DFT results

crystal	space group	theory	result
Tl2ZnFeF6	Immm	r²SCAN+U	total magnetic moment 0.00 μB/formula unit
CsGaO2	I-42d	r2SCAN	magnetic moment per formula unit 0.00 μB
MnPt8Zn2	C2/m, monoclinic	r2SCAN	magnetic moment per formula unit 0.00 μB
Fe7Co8In	Pm-3m, cubic	r2SCAN	total magnetic moment 34.62 μB per formula unit